Calculations on Ge substituting for As (site 1 of 2) in Ba8AgAs5 (space group I-4) (10% Ge) with HSE06 (remark: doubtful: differences from other cells or methods may come from unequal k-meshes, smearings or other settings) yield a highest spin magnetic moment among all atomic sites of 0.242 μB.